DFT (PBEsol) gives LiNbFePb (space group F-43m) a calculated band gap of 0.73 eV. hybrid DFT (HSE06) gives Sc2OTe2 (space group C2/m) a calculated band gap of 1.14 eV. r²SCAN+rVV10 gives Ra2Ba2O(O2)3 (space group Cmmm) a calculated band gap of 2.67 eV. rev-vdW-DF2 predicts that SnSeCNF (space group Pnma) has a calculated band gap of 2.49 eV. r²SCAN+D3(BJ) gives Y2RuZn2 (space group I4/mmm) a calculated band gap of 0.00 eV. DFT (r2SCAN) gives MgRh3B2 (space group P6/mmm) a calculated band gap of 0.00 eV. DFT (r2SCAN) predicts that Zr3Cu2P4 (space group R-3m) has a calculated band gap of 0.00 eV. HSEsol predicts that half-Heusler ZrPtPb (on the lattice of ZrPtSn) has a calculated band gap of 1.15 eV. hybrid DFT (HSE06) predicts that CrSbS4 (space group C2/m) has a calculated band gap of 0.89 eV. hybrid DFT (HSE06) gives NaPaF6 (space group Fm-3m) a calculated band gap of 6.97 eV. HSE06+D3(BJ) predicts that HfTi4Te10 (space group P-3m1) has a calculated band gap of 0.00 eV. SCAN gives CsCaP (space group P-62m) a calculated band gap of 0.00 eV. hybrid DFT (HSE06) gives CaZr(BO3)2 (space group R-3) a calculated band gap of 6.29 eV. r²SCAN+SOC gives CaLa2Pt3 (space group P4/mmm) a calculated band gap of 0.00 eV. hybrid DFT (HSE06) predicts that MgGeP (space group R-3m) has a calculated band gap of 0.00 eV. hybrid DFT (HSE06) gives Y2Ni2Al (space group Immm) (on the lattice of Er2Ni2Al) a calculated band gap of 0.00 eV.